{"formula": "beta-Ga2O3", "sg": "C2/m", "case": "F on O's site next to F on O's site", "xc": "PBE0", "remark": "at or just beyond a band edge in HSE06", "E(+2/0) - E_VBM [eV]": 4.67, "E_CBM - E(+2/0) [eV]": 0.23}
{"formula": "MgCoSnF6", "sg": "P312", "xc": "r²SCAN+U", "average cobalt spin moment with its induced spin polarisation included [μ_B]": 3}